First-principles data

At the r2SCAN+U level, Sr2LuWO6 [#12] shows a unit cell volume (Z = 2) of 273.6 Å³.